DFT results

We ran r2SCAN on K2PbO3 [Cmc21] (at 300 K) and found that its third-order anharmonic force in classically sampled thermal configurations as a percent of the harmonic force is 22, its percentage contribution of four-phonon processes to the scattering of heat-carrying phonons is 15 and its Wigner coherence term as a percentage of total κ<sub>L</sub> is 15. We ran r2SCAN on orthorhombic V<sub>2</sub>B<sub>3</sub> [Cmcm, #63] (T = 300 K) and found that its third-order anharmonic force in classically sampled thermal configurations as a percent of the harmonic force is 12, its percentage contribution of four-phonon processes to the scattering of heat-carrying phonons is 1 and its Wigner coherence term as a percentage of total κ<sub>L</sub> is 1. When tetragonal HfSnO<sub>4</sub> [I-4m2, #119] (T = 600 K) is calculated with r2SCAN, the third-order anharmonic force in classically sampled thermal configurations as a percent of the harmonic force is 19, the percentage contribution of four-phonon processes to the scattering of heat-carrying phonons is 10 and the Wigner coherence term as a percentage of total κ<sub>L</sub> is 4. We ran r2SCAN on rhombohedral ZrTa(PO<sub>4</sub>)<sub>3</sub> [R3c, #161] (T = 300 K) and found that its third-order anharmonic force in classically sampled thermal configurations as a percent of the harmonic force is 13. When Ag3GeP7 [P21/m] (at 300 K) is calculated with r2SCAN, the third-order anharmonic force in classically sampled thermal configurations as a percent of the harmonic force is 18, the percentage contribution of four-phonon processes to the scattering of heat-carrying phonons is 12 and the Wigner coherence term as a percentage of total κ<sub>L</sub> is 6. When tetragonal Bi<sub>2</sub>OS<sub>2</sub> [P4/nmm, #129] (T = 300 K) is calculated with r²SCAN+rVV10, the third-order anharmonic force in classically sampled thermal configurations as a percent of the harmonic force is 18, the percentage contribution of four-phonon processes to the scattering of heat-carrying phonons is 10 and the Wigner coherence term as a percentage of total κ<sub>L</sub> is 9. When Ca3Al3SbSi2O14 [P321] (at 600 K) is calculated with r2SCAN, the third-order anharmonic force in classically sampled thermal configurations as a percent of the harmonic force is 20, the percentage contribution of four-phonon processes to the scattering of heat-carrying phonons is 28 and the Wigner coherence term as a percentage of total κ<sub>L</sub> is 65. We ran r²SCAN+U on trigonal BiFePtO<sub>6</sub> [P-31c, #163] (T = 600 K) and found that its third-order anharmonic force in classically sampled thermal configurations as a percent of the harmonic force is 22, its percentage contribution of four-phonon processes to the scattering of heat-carrying phonons is 6 and its Wigner coherence term as a percentage of total κ<sub>L</sub> is 7. When cubic silicon dioxide [I-43m, #217] (T = 300 K) is calculated with r2SCAN, the third-order anharmonic force in classically sampled thermal configurations as a percent of the harmonic force is 13. When monoclinic AuSbO<sub>3</sub> [C2/m, #12] (T = 300 K) is calculated with r2SCAN, the third-order anharmonic force in classically sampled thermal configurations as a percent of the harmonic force is 14, the percentage contribution of four-phonon processes to the scattering of heat-carrying phonons is 19 and the Wigner coherence term as a percentage of total κ<sub>L</sub> is 1. When monoclinic TbCOB [Cm, #8] (T = 300 K) is calculated with r2SCAN, the third-order anharmonic force in classically sampled thermal configurations as a percent of the harmonic force is 14. When rhombohedral ZnNiF<sub>6</sub> [R-3, #148] (T = 600 K) is calculated with r²SCAN+U, the third-order anharmonic force in classically sampled thermal configurations as a percent of the harmonic force is 24, the percentage contribution of four-phonon processes to the scattering of heat-carrying phonons is 17 and the Wigner coherence term as a percentage of total κ<sub>L</sub> is 14. We ran r2SCAN on orthorhombic BaLaAlO<sub>4</sub> [P2<sub>1</sub>2<sub>1</sub>2<sub>1</sub>, #19] (T = 600 K) and found that its third-order anharmonic force in classically sampled thermal configurations as a percent of the harmonic force is 22, its percentage contribution of four-phonon processes to the scattering of heat-carrying phonons is 12 and its Wigner coherence term as a percentage of total κ<sub>L</sub> is 39. When orthorhombic Ba<sub>3</sub>SrTe<sub>4</sub> [Cmmm, #65] (T = 300 K) is calculated with r²SCAN+rVV10, the third-order anharmonic force in classically sampled thermal configurations as a percent of the harmonic force is 20, the percentage contribution of four-phonon processes to the scattering of heat-carrying phonons is 15 and the Wigner coherence term as a percentage of total κ<sub>L</sub> is 3. When 2H-molybdenum(IV) selenide (T = 300 K) is calculated with r²SCAN+rVV10, the third-order anharmonic force in classically sampled thermal configurations as a percent of the harmonic force is 12, the percentage contribution of four-phonon processes to the scattering of heat-carrying phonons is 2 and the Wigner coherence term as a percentage of total κ<sub>L</sub> is 0.00. We ran r2SCAN on Ca(HSeO3)2·H2O [P-1] (at 300 K) and found that its third-order anharmonic force in classically sampled thermal configurations as a percent of the harmonic force is 18. When triclinic BiMnVO<sub>5</sub> [P-1, #2] (T = 300 K) is calculated with r²SCAN+U, the third-order anharmonic force in classically sampled thermal configurations as a percent of the harmonic force is 15, the percentage contribution of four-phonon processes to the scattering of heat-carrying phonons is 7 and the Wigner coherence term as a percentage of total κ<sub>L</sub> is 10. We ran r²SCAN+rVV10 on cubic Zn<sub>4</sub>Te<sub>3</sub>Se [P-43m, #215] (T = 300 K) and found that its third-order anharmonic force in classically sampled thermal configurations as a percent of the harmonic force is 21, its percentage contribution of four-phonon processes to the scattering of heat-carrying phonons is 18 and its Wigner coherence term as a percentage of total κ<sub>L</sub> is 2. We ran r2SCAN on orthorhombic YVS<sub>3</sub> [Pnma, #62] (T = 600 K) and found that its third-order anharmonic force in classically sampled thermal configurations as a percent of the harmonic force is 24, its percentage contribution of four-phonon processes to the scattering of heat-carrying phonons is 18 and its Wigner coherence term as a percentage of total κ<sub>L</sub> is 23. When monoclinic AgFe(SeO<sub>4</sub>)<sub>2</sub> [C2/m, #12] (T = 300 K) is calculated with r²SCAN+U, the third-order anharmonic force in classically sampled thermal configurations as a percent of the harmonic force is 16. We ran r²SCAN+rVV10 on calcioaravaipaite (Ca<sub>2</sub>PbAlF<sub>9</sub>) (T = 300 K) and found that its third-order anharmonic force in classically sampled thermal configurations as a percent of the harmonic force is 17, its percentage contribution of four-phonon processes to the scattering of heat-carrying phonons is 11 and its Wigner coherence term as a percentage of total κ<sub>L</sub> is 37. We ran r²SCAN+U on tetragonal Ba<sub>2</sub>CoSbO<sub>6</sub> [I4/mmm, #139] (T = 600 K) and found that its third-order anharmonic force in classically sampled thermal configurations as a percent of the harmonic force is 23, its percentage contribution of four-phonon processes to the scattering of heat-carrying phonons is 16 and its Wigner coherence term as a percentage of total κ<sub>L</sub> is 18. When monoclinic Ca<sub>2</sub>CdTeO<sub>6</sub> [P2<sub>1</sub>/c, #14] (T = 300 K) is calculated with r2SCAN, the third-order anharmonic force in classically sampled thermal configurations as a percent of the harmonic force is 15, the percentage contribution of four-phonon processes to the scattering of heat-carrying phonons is 18 and the Wigner coherence term as a percentage of total κ<sub>L</sub> is 21. We ran r2SCAN on RbC4O2N2H3S [C2/m] (at 300 K) and found that its third-order anharmonic force in classically sampled thermal configurations as a percent of the harmonic force is 13 and its percentage contribution of four-phonon processes to the scattering of heat-carrying phonons is 22.